r²SCAN+rVV10 run on RbKEu2As2 (P4mm) finished: hole mass (in the ab plane) = 24 m_e
r2SCAN meta-GGA run on Pd2MoO6 (P42/mnm) finished: mean Bader basin volume (Pd) = 11.7 Å³, mean Bader basin volume (Mo) = 9.1 Å³, mean Bader basin volume (O) = 11.3 Å³
PBEsol+SOC run on YCr2Si2 (I4/mmm, tetragonal), -2% (001) biaxial strain finished: calculated band gap = 0.0 eV
r²SCAN+rVV10 run on GaSiTe3 (P-31m, trigonal), evaluated at temperature T = 300 K finished: median speed (heat carriers along the best direction) = 1.7 km/s, median lifetime (heat carriers along the best direction) = 6.7 ps
GGA-PBEsol run on Ni3In2Te2 (R-3m, rhombohedral) finished: elastic constant C33 = 113.8 GPa, elastic constant C44 = 46.93 GPa, Poisson's ratio (Hill average) = 0.300, longitudinal speed of sound in a polycrystal = 3.911 km/s, transverse speed of sound in a polycrystal = 2.090 km/s, elastic Debye temperature = 262.8 K
r2SCAN meta-GGA run on Pd2CuAl3 (P4/mmm) finished: quadrupole coupling size (Cu) = 8.53 MHz, highest NQR line (Cu) = 4.26 MHz
r²SCAN+SOC run on V4CrPt5 (P4/mmm, tetragonal) finished: orbital moments (spins along a, Cr) = 0.026 μB
r²SCAN+U run on CuCoAlO4 (P4122, tetragonal) finished: net moment = 0.1 μB per atom